DFT results

compound	symmetry	theory	result
tetragonal ZnMg3Ba4	P4/mmm, tetragonal	r2SCAN meta-GGA	shear modulus 12.0 GPa; Young's modulus 29.4 GPa; Poisson's coefficient ν 0.23; density ρ 3.59 g/cm³; bulk modulus (K) 17.8 GPa; universal elastic anisotropy (AU) 1.2
tetragonal AgYF4	P4/mmm, tetragonal	r2SCAN meta-GGA	shear modulus 32.1 GPa; Young's modulus 85.9 GPa; Poisson's coefficient ν 0.34; density ρ 5.31 g/cm³; bulk modulus (K) 86.9 GPa; universal elastic anisotropy (AU) 0.89
tetragonal ZnAuZr2	P4/mmm, tetragonal	r2SCAN meta-GGA	shear modulus 34.1 GPa; Young's modulus 93.5 GPa; Poisson's coefficient ν 0.37; density ρ 9.74 g/cm³; bulk modulus (K) 120 GPa; universal elastic anisotropy (AU) 2.6
monoclinic ThCe2Ca3N6	C2/m, monoclinic	r2SCAN meta-GGA	shear modulus 73.5 GPa; Young's modulus 186 GPa; Poisson's coefficient ν 0.26; density ρ 6.16 g/cm³; bulk modulus (K) 129 GPa; universal elastic anisotropy (AU) 0.31
Zr2Rh2Ga3	C2/m	r2SCAN meta-GGA	shear modulus 67.2 GPa; Young's modulus 176 GPa; Poisson's coefficient ν 0.31; density ρ 8.46 g/cm³; bulk modulus (K) 152 GPa; universal elastic anisotropy (AU) 0.43
InGaAlSb3	Imm2	r2SCAN+rVV10	shear modulus 28.9 GPa; Young's modulus 73.2 GPa; Poisson's coefficient ν 0.27; density ρ 5.21 g/cm³; bulk modulus (K) 52.7 GPa; universal elastic anisotropy (AU) 0.47
tetragonal Ga2RuNi	P4/mmm, tetragonal	r2SCAN meta-GGA	shear modulus 89 GPa; Young's modulus 233 GPa
hexagonal Fe3SrSi2	P63/mmc, hexagonal	r2SCAN meta-GGA	shear modulus 60.0 GPa; Young's modulus 148 GPa; Poisson's coefficient ν 0.23; density ρ 5.12 g/cm³; bulk modulus (K) 89.3 GPa; universal elastic anisotropy (AU) 0.23